Calculated properties

formula & space group & system & experimental value & theory & remark & result \\
\hline
cubic Mg$_3$V$_2$Al$_{18}$ & Fd$\bar{3}$m & - & - & r2SCAN & - & highest mode slope 7.2 cm-1/GPa; highest mode Gruneisen parameter 1.60; least Gruneisen parameter of modes from 50 cm-1 0.3; bulk modulus 94 GPa \\
monoclinic NiPt$_3$Si$_4$ & P2$_1$/m & temperature: 1600 & - & PET-MAD, by classical dynamics & - & mean linear thermal expansion from 300 K to 1600 K in dynamics under a universal potential 13.1 10⁻⁶/K \\
hexagonal Pr(0001)/monoclinic Lu$_2$SiO$_5$(11$\bar{1}$) stack & - & - & - & r2SCAN+rVV10 & this method failed a lab check: work of separation & work of separation 1.35 J/m² \\
tetragonal YBiO$_2$Br$_2$ & P4mm & - & - & r2SCAN+rVV10 & - & distance to the next valence band 0.36 eV \\
tetragonal Ga$_5$I$_4$Br & I4 & - & - & r2SCAN+rVV10 & - & energy above hull 120 meV/atom; cohesive energy 2.55 eV/atom; density 4.65 g/cm³; formation energy with spin-orbit coupling -0.294 eV/atom \\
monoclinic BaAg$_2$TiF$_8$ & P2/m & - & - & HSE06 & - & electronic permittivity 2.52; refractive index 1.59; birefringence 0.032; reflectance below the gap 0.052; electronic polarisability 15.1 Å³ per formula unit \\
tetragonal BaO$_2$(001)/cubic BeS(110) stack & - & - & - & r2SCAN+rVV10 & - & work of separation 0.296 J/m²; shortest distance across 2.87 Å; interface dipole -0.0421 eV \\
hexagonal Co$_6$ZnGaSn$_4$ & P6/mmm & - & - & LDA (VWN) & - & net moment 0.2 μB per atom \\
rhombohedral Ba$_2$YBiO$_6$ & R$\bar{3}$ & - & - & r2SCAN & - & highest phonon frequency 691 cm-1; mean phonon frequency 265 cm-1; Debye temperature of the mean phonon frequency 508 K; widest phonon gap 109 cm-1; zero point energy 49.3 meV/atom; isochoric specific heat at 298 K 0.316 J/(g K) \\
monoclinic Nb$_3$V$_5$Ir$_4$B$_8$ & Pm & - & - & r2SCAN & - & energy of formation -0.7 eV per atom \\
triclinic ZnMoO$_4$ & - & - & density = 4.34 g/cm³ & r2SCAN & - & shear modulus 27.5 GPa; Young's modulus 73.3 GPa; Poisson ratio 0.33; density 4.34 g/cm³; hydrostatic bulk modulus 70.7 GPa; universal anisotropy index 0.32 \\
tetragonal MgPt$_5$Si & P4/mmm & - & - & r2SCAN & - & plasma frequency 5.32 eV; rms Fermi velocity 5.31 ×10⁵ m/s; resistivity times mean free path 10.3 ×10⁻¹⁶ Ω m²; lowest plasma frequency 5.22 eV; highest plasma frequency 5.37 eV; resistivity times mean free path along best axis 10.1 ×10⁻¹⁶ Ω m² \\